Calculated properties

BaCa3Ga2 (Cmmm) by r²SCAN → field gradient's asymmetry (Ba) 0.77
Cu2ZnSiSe2S2 (Fmm2) by r²SCAN → mean Bader basin volume (Cu) 14.2 Å³, mean Bader basin volume (Zn) 13.9 Å³, mean Bader basin volume (Si) 7.6 Å³, mean Bader basin volume (Se) 28.1 Å³, mean Bader basin volume (S) 24.7 Å³
CrNiRhPt (Pmmm) by r²SCAN → interband ε2 (0.5 eV) 61, interband ε2 (0.75 eV) 39, interband ε2 (1 eV) 35, interband ε2 (1.25 eV) 34, interband ε2 (1.5 eV) 34, interband ε2 (2 eV) 40
InAlN2 (I-42d) by r²SCAN → formation energy -0.8 eV/atom
Mg5Zn3 (Cmmm), constrained to the Mg5Au3 lattice by LDA → density of states within about 0.2 eV of the Fermi level 0.344 states/eV per atom
SmCoAsO (P4/nmm) by r²SCAN → reflectance (450 nm) 33 %, reflectance (550 nm) 36 %, reflectance (633 nm) 40 %, reflectance (650 nm) 42 %
Rh3Sn (P63/mmc) by WC → density of states within about 0.2 eV of the Fermi level 0.847 states/eV per atom
Na2SiO2(OH)2·4H2O (P-1) by r²SCAN+rVV10 → elastic constant (C45) 0.0 GPa, elastic constant (C46) 0.1 GPa, elastic constant (C56) 0.0 GPa
tetragonal PbTiO3 (P4mm), O 1s core level by HSE06 → binding energy from the valence band top 527.34 eV
Sr2LaIn3 (Cmmm) by r²SCAN → nearest neighbours (La–In) 3.40 Å, nearest neighbours (Sr–In) 3.47 Å
Zr2FeGe2 (P4/mbm) by r²SCAN → field gradient Vzz (Zr) -2.22 ×10²¹ V/m², field gradient's asymmetry (Zr) 0.76, quadrupole coupling size (Zr) 9.43 MHz, highest NQR line (Zr) 2.59 MHz, field gradient Vzz (Fe) -3.08 ×10²¹ V/m², field gradient's asymmetry (Fe) 0.00
Sr2ZnGe2Si (P63/mmc) by r²SCAN → colour CIELAB (L*) 76, colour CIELAB (a*) 1, colour CIELAB (b*) 4, colour CIELAB (C*) 4
TiVInC (P63mc) by PBEsol → density of states within about 0.2 eV of the Fermi level 0.603 states/eV per atom, shear modulus (Hill average) 95.10 GPa, Young's modulus (Hill average) 233.1 GPa, elastic constant C11 253.2 GPa, elastic constant C12 49.06 GPa, elastic constant C13 103.9 GPa
MgRh5Al6 (Immm) by r²SCAN → unscreened plasma energy of free electrons 3.84 eV, least unscreened plasma energy over polarisations 3.52 eV, lowest plasmon 19.73 eV, plasmonic quality −ε1/ε2 at 633 nm 0.34, sunlight absorbed by an opaque piece 43 %, daylight through a 10 nm film 42 %
DyNiSn (P-62m) by r²SCAN → permittivity at 633 nm (ε1) -0.30, permittivity at 633 nm (ε2) 24
Sr2SiSe2S2 (P21/m) by r²SCAN+rVV10 → electron density of states mass 1.3 m_e, effective density of conduction states at 300 K 3.8e+19 per cm³, distance to the next conduction band 0.18 eV, hole mass 0.63 m_e, hole density of states mass 2.6 m_e, effective density of valence states at 300 K 1.1e+20 per cm³
BaCu2S2 (P-3m1) by r²SCAN → mean Bader charge (Ba) 1.34 e, mean Bader charge (Cu) 0.47 e, mean Bader charge (S) -1.14 e
ZnSiO3 (P-1) by optB88-vdW → calculated band gap 3.0 eV
Sr3SSe2 (Immm) by HSE06 → calculated band gap 3.2 eV
Ca2IrPtSn4 (Amm2) by r²SCAN → electrons per atom (filled shells, Ir 5d) 8.3, band centre from the Fermi level (filled shells, Ir 5d) -2.74 eV, electrons per atom (filled shells, Pt 5d) 9.1, band centre from the Fermi level (filled shells, Pt 5d) -3.84 eV, electrons per atom (filled shells, Sn 5s) 1.5, band centre from the Fermi level (filled shells, Sn 5s) -7.77 eV
Rb3TlBe2F8 (P-3m1) by r²SCAN shifted to the HSE06 gap → onset of direct absorption at 1 per μm 6.31 eV, calculated onset above band gap 0.03 eV, onset of direct absorption at 10 per μm 6.32 eV, direct absorption at 589 nm 0.00 per μm, efficiency of an ideal solar cell 0.5 μm thick by direct absorption 0.0 %
Pu2BrCl4 (R-3m) by r²SCAN+U → mean Bader charge (Pu) 1.85 e, mean Bader charge (Br) -0.69 e, mean Bader charge (Cl) -0.75 e
HfZrGe (I4/mmm) by r²SCAN → calculated band gap with spin-orbit coupling 0.00 eV
Pt2SiSn (Fdd2) by MACE-MPA-0 (machine-learned potential) (remark: doubtful: it relaxed to a cell whose proportions differ from the given one's by over 8%; without LO-TO splitting) → highest zone-center phonon frequency 349 cm-1